Crystal & Space group & Method & Result \\
\hline
Pb$_{3}$Ba$_{4}$O$_{10}$ & Cmce & r²SCAN & ρ 7.83 g/cm3; energy relative to the most stable decomposition products 0 meV atom⁻¹; atomization energy per atom 4.69 eV/atom \\
Cr$_{2}$HoB$_{6}$ & Immm & GGA-PBE & ρ 6.75 g/cm3; energy relative to the most stable decomposition products 21 meV atom⁻¹; DOS at the Fermi level 0.46 per eV per atom \\